{"formula": "orthorhombic intermetallic PuRhBi", "sg": "Pnma, no. 62", "xc": "DFT-r2SCAN", "minimum Rh–Bi interatomic distance [Å]": 2.74, "minimum Pu–Rh interatomic distance [Å]": 2.82}
{"formula": "Li3B7O12", "sg": "P-1", "xc": "DFT-r2SCAN", "minimum B–O interatomic distance [Å]": 1.35, "minimum Li–O interatomic distance [Å]": 1.93}
{"formula": "trigonal europium iridium phosphide (EuIr₂P₂)", "sg": "P3₂21, no. 154", "xc": "DFT-r2SCAN", "minimum Ir–P interatomic distance [Å]": 2.25, "minimum Eu–P interatomic distance [Å]": 3.05}
{"formula": "monoclinic lithium niobium oxide (Li₃NbO₄)", "sg": "C2/m, no. 12", "xc": "DFT-r2SCAN", "minimum Nb–O interatomic distance [Å]": 1.93, "minimum Li–O interatomic distance [Å]": 1.99}
{"formula": "hexagonal intermetallic DyAuSn", "sg": "P6₃mc, no. 186", "xc": "DFT-r2SCAN", "minimum Au–Sn interatomic distance [Å]": 2.80, "minimum Dy–Au interatomic distance [Å]": 2.97}
{"formula": "Ca2SCl2", "sg": "R-3m", "xc": "r2SCAN+rVV10", "minimum Ca–Cl interatomic distance [Å]": 2.73, "minimum Ca–S interatomic distance [Å]": 2.85}
{"formula": "monoclinic intermetallic Mg₃Zn₄Ga₂", "sg": "C2/m, no. 12", "xc": "DFT-r2SCAN", "NN Zn–Zn separation [Å]": 2.48, "minimum Zn–Ga interatomic distance [Å]": 2.52, "minimum Mg–Zn interatomic distance [Å]": 2.83}
{"formula": "orthorhombic intermetallic Ba₂Rh₃Sn₅", "sg": "Ibam, no. 72", "xc": "DFT-r2SCAN", "minimum Rh–Sn interatomic distance [Å]": 2.70, "minimum Ba–Sn interatomic distance [Å]": 3.35}
{"formula": "Ba3NdRu2O9", "sg": "P63/m", "xc": "DFT-r2SCAN", "minimum Ru–O interatomic distance [Å]": 1.92, "minimum Nd–O interatomic distance [Å]": 2.31, "minimum Ba–O interatomic distance [Å]": 2.81}
{"formula": "K2DyBiTe4", "sg": "P2/m", "xc": "r2SCAN+rVV10", "minimum Dy–Te interatomic distance [Å]": 3.09, "minimum Bi–Te interatomic distance [Å]": 3.14, "minimum K–Te interatomic distance [Å]": 3.47}
{"formula": "tetragonal potassium zinc titanium selenide (K₂ZnTiSe₄)", "sg": "I4̄, no. 82", "xc": "r2SCAN+rVV10", "minimum Ti–Se interatomic distance [Å]": 2.39, "minimum Zn–Se interatomic distance [Å]": 2.45, "minimum K–Se interatomic distance [Å]": 3.21}
{"formula": "SrCa2YbSb2O", "sg": "I4mm", "xc": "r2SCAN+rVV10", "minimum Ca–O interatomic distance [Å]": 2.36, "minimum Yb–O interatomic distance [Å]": 2.40, "minimum Sr–O interatomic distance [Å]": 3.09, "minimum Sr–Sb interatomic distance [Å]": 3.20, "minimum Ca–Sb interatomic distance [Å]": 3.23}
{"formula": "trigonal thallium technetium fluoride (Tl₂TcF₆)", "sg": "P3̄m1, no. 164", "xc": "DFT-r2SCAN", "minimum Tc–F interatomic distance [Å]": 1.95, "minimum Tl–F interatomic distance [Å]": 2.90}
{"formula": "tetragonal hafnium niobium silicide (Hf₂NbSi₂)", "sg": "P4/mbm, no. 127", "xc": "DFT-r2SCAN", "NN Si–Si separation [Å]": 2.41, "minimum Hf–Si interatomic distance [Å]": 2.67, "minimum Nb–Si interatomic distance [Å]": 2.70}
{"formula": "hexagonal praseodymium zinc phosphide (PrZn₃P₃)", "sg": "P6₃/mmc, no. 194", "xc": "DFT-r2SCAN", "minimum Zn–P interatomic distance [Å]": 2.33, "minimum Pr–P interatomic distance [Å]": 2.94}
{"formula": "Ca3Cu4Ge4", "sg": "Immm", "xc": "DFT-r2SCAN", "minimum Cu–Ge interatomic distance [Å]": 2.36, "minimum Ca–Cu interatomic distance [Å]": 3.14, "minimum Ca–Ge interatomic distance [Å]": 3.14}
{"formula": "tetragonal intermetallic CrCoRh₂", "sg": "I4/mmm, no. 139", "xc": "DFT-r2SCAN", "minimum Co–Rh interatomic distance [Å]": 2.62, "minimum Cr–Rh interatomic distance [Å]": 2.62}
{"formula": "tetragonal strontium platinum germanide (SrPt₂Ge₂)", "sg": "P4/nmm, no. 129", "xc": "DFT-r2SCAN", "minimum Pt–Ge interatomic distance [Å]": 2.53, "minimum Sr–Ge interatomic distance [Å]": 3.32}
{"formula": "tetragonal intermetallic Nb₂CuIn", "sg": "P4/mmm, no. 123", "xc": "DFT-r2SCAN", "minimum Cu–In interatomic distance [Å]": 2.77, "NN Nb–Nb separation [Å]": 2.77}
{"formula": "orthorhombic silver fluoride (Ag₃F)", "sg": "Pmm2, no. 25", "xc": "DFT-r2SCAN", "minimum Ag–F interatomic distance [Å]": 2.40, "NN Ag–Ag separation [Å]": 2.78}
{"formula": "cubic francium sodium thulium chloride (Fr₂NaTmCl₆)", "sg": "Fm3̄m, no. 225", "xc": "r2SCAN+rVV10", "minimum Tm–Cl interatomic distance [Å]": 2.58, "minimum Na–Cl interatomic distance [Å]": 2.74, "minimum Fr–Cl interatomic distance [Å]": 3.76}
{"formula": "orthorhombic intermetallic Cu₁₄AgGa", "sg": "Amm2, no. 38", "xc": "DFT-r2SCAN", "NN Cu–Cu separation [Å]": 2.50, "minimum Cu–Ga interatomic distance [Å]": 2.56, "minimum Cu–Ag interatomic distance [Å]": 2.57}
{"formula": "Mg2Pb", "sg": "Fm-3m", "xc": "DFT-r2SCAN", "minimum Mg–Pb interatomic distance [Å]": 2.96}
{"formula": "monoclinic SnAsTe₃", "sg": "P2₁/m, no. 11", "xc": "r2SCAN+rVV10", "minimum As–Te interatomic distance [Å]": 2.69, "minimum Sn–Te interatomic distance [Å]": 2.94}